crystal	symmetry	system	method	remark	result
AlPd₂Pt	Fmmm	point defect Pb_Al, substituted fraction x = 1/8	r2SCAN meta-GGA	-	electronic DOS in a window of about ±0.4 eV centered on the Fermi energy 0.531 states/eV per atom
GaHfNi	P-62m	-	r2SCAN-L	-	electronic DOS in a window of about ±0.4 eV centered on the Fermi energy 0.390 states/eV per atom
AgAl₃NiPtZr₃	P-6	-	HISS	-	electronic DOS in a window of about ±0.4 eV centered on the Fermi energy 0.408 states/eV per atom
Rh5PtAu2Zn4	I4/mmm	-	r2SCAN meta-GGA	-	electronic DOS in a window of about ±0.4 eV centered on the Fermi energy 0.918 states/eV per atom; highest zone-center phonon frequency of the computed cell 244.2 cm^-1; mixing energy relative to Pt₃AuZn₂ and Rh₃AuZn₂ in the P4/mmm structure -4.104 meV atom⁻¹
HfZrTi2Ir2	Pmma	2 + 2 superlattice	r2SCAN meta-GGA	-	electronic DOS in a window of about ±0.4 eV centered on the Fermi energy 0.690 states/eV per atom
BaPPd	P2₁3	neutral point defect Pᵢ, calculated in a cell of 24 atoms	OFR2	-	electronic DOS in a window of about ±0.4 eV centered on the Fermi energy 0.430 states/eV per atom
Al₁₂V	Im-3	neutral point defect v_Al, calculated in a cell of 52 atoms	DFT-LDA	-	electronic DOS in a window of about ±0.4 eV centered on the Fermi energy 0.547 states/eV per atom; largest on-site spin moment 0.000 Bohr magnetons
Pd4AuCu3	P4/mmm	Zn substituting for Cu (site 2 of 3), 1 in 12	DFT (PBEsol)	-	electronic DOS in a window of about ±0.4 eV centered on the Fermi energy 0.817 states/eV per atom
CaPt₂Y	Fm-3m	point defect Ir_Pt, substituted fraction x = 1/16	MGGAC	-	electronic DOS in a window of about ±0.4 eV centered on the Fermi energy 0.409 states/eV per atom
Nb₂Pd	P4/nmm	point defect Ag_Pd, substituted fraction x = 1/8	AM05	-	electronic DOS in a window of about ±0.4 eV centered on the Fermi energy 0.847 states/eV per atom
CoFeZr₄	I422	-	r2SCAN meta-GGA	-	electronic DOS in a window of about ±0.4 eV centered on the Fermi energy 0.939 states/eV per atom
4H-BaCrO3	P63/mmc	neutral Ba vacancy (site 1 of 2), 40-atom cell	r2SCAN meta-GGA	not the ground state	electronic DOS in a window of about ±0.4 eV centered on the Fermi energy 0.402 states/eV per atom; spin polarization near E_F 100 %; total spin moment per cell 14 Bohr magnetons; largest on-site spin moment 1.999 Bohr magnetons